Calculated properties

Task: estimate the HSE result for tungsten incorporated on the titanium site in melt-quenched amorphous TiO2 (remark: this method failed its lab check; a learned potential made the glass).
Answer: σ[ε(+2/+1)] over sites, level referenced to the VBM 0.14 eV, σ[ε(+1/0)] over sites, level referenced to the VBM 0.28 eV and σ[ε(+2/0)] over sites, level referenced to the VBM 0.14 eV